Meep, on r²SCAN predicts that Ag7 Rh1 [Fm-3m] has a 365 nm extinction ratio as a wire-grid polarizer of 17.0 dB and a WGP transmittance at 365 nm of 62 %.

Meep, on r²SCAN predicts that C2 Mo2 N4 Nb1 Ta3 [Pm] has a 365 nm extinction ratio as a wire-grid polarizer of 31.2 dB and a WGP transmittance at 365 nm of 65 %.

Meep, on r²SCAN with the gap of HSE06 predicts that half-Heusler NbIrGe has a 365 nm extinction ratio as a wire-grid polarizer of 53.8 dB and a WGP transmittance at 365 nm of 57 %.

Meep, on r²SCAN gives B1 Mo1 Ni1 [Pnma] a 365 nm extinction ratio as a wire-grid polarizer of 35.9 dB and a WGP transmittance at 365 nm of 65 %.